r2SCAN meta-GGA gives La2In3Sn3 (No. 47) a formation enthalpy of -0.60 eV per atom.
HSE06 hybrid DFT predicts that Ba2LaTaO6 (No. 148) has a formation enthalpy of -3.25 eV per atom.
r2SCAN meta-GGA predicts that Ba2CaAu4Sn3 (No. 115) has a formation enthalpy of -0.71 eV per atom.
PBEsol+D3(BJ) gives C4H6N6S3 (No. 15) (remark: doubtful: it includes the strain energy of another functional's geometry) a formation enthalpy of -0.17 eV per atom.
r2SCAN meta-GGA gives La2Pt3Ge (No. 25) a formation enthalpy of -1.16 eV per atom.
MACE-MPA-0 (machine-learned potential) gives ZrSiC2 (No. 25) a formation enthalpy of 0.36 eV per atom.
HSE06 hybrid DFT predicts that Ti2SnN (No. 166) has a formation enthalpy of -1.09 eV per atom.
PET-OMat-S (machine-learned potential) predicts that Cu4AgAl5 (No. 123) has a formation enthalpy of -0.14 eV per atom.
r2SCAN meta-GGA predicts that CsDy2Cu3S5 (No. 63) has a formation enthalpy of -1.46 eV per atom.
SG4 predicts that Sr2Rh4CuSb3 (No. 115) has a formation enthalpy of -0.58 eV per atom.
rMS-RPBEl predicts that BaCaGa (No. 107) has a formation enthalpy of -0.25 eV per atom.
r2SCAN meta-GGA gives K2AmP4O12 (I-4) a formation enthalpy of -2.53 eV per atom.
r2SCAN meta-GGA predicts that MgTa3Ru4 (No. 47) has a formation enthalpy of -0.45 eV per atom.
SCAN predicts that Mg2ZnCdO4 (No. 1) (P1 configuration) (remark: doubtful: it includes the strain energy of another functional's geometry) has a formation enthalpy of -2.18 eV per atom.
r²SCAN+rVV10 predicts that Tl5At2Br3 (No. 12) has a formation enthalpy of -0.77 eV per atom.
r2SCAN meta-GGA predicts that Cu6GaSb (Pmm2) has a formation enthalpy of 0.00 eV per atom.
rSCAN predicts that Mg3Y3AuSi2 (No. 189) (remark: doubtful: it includes the strain energy of another functional's geometry) has a formation enthalpy of -0.77 eV per atom.
vdW-DF3-opt2 gives LaPt5Al2 (No. 139) a formation enthalpy of -0.99 eV per atom.
HSE06 hybrid DFT gives YCuS2 (No. 156) a formation enthalpy of -1.61 eV per atom.
WC predicts that BaAgO2 (No. 123) has a formation enthalpy of -1.62 eV per atom.
r2SCAN meta-GGA predicts that Pt3Bi2Sb (No. 63) has a formation enthalpy of -0.33 eV per atom.
DFT-LDA gives wolframite-type indium orthoniobate (remark: doubtful: it includes the strain energy of another functional's geometry) a formation enthalpy of -2.62 eV per atom.
r2SCAN meta-GGA predicts that Yb2Zn3Ge3 (No. 12) has a formation enthalpy of -0.54 eV per atom.
r²SCAN+rVV10 predicts that FeSi-type RuSi (P213) has a formation enthalpy of -0.67 eV per atom. As measured, RuSi (phase not stated) has a formation enthalpy of -84.5 kJ/mol (298 K).